Calculated properties

Zr₅Au₃B (P6₃/mcm) by r2SCAN → volume 19 Å³/atom
La₅Mg₂Al (I4/mmm) by r2SCAN → mean Bader charge (La) 0.49 e, mean Bader charge (Mg) -0.41 e, mean Bader charge (Al) -1.62 e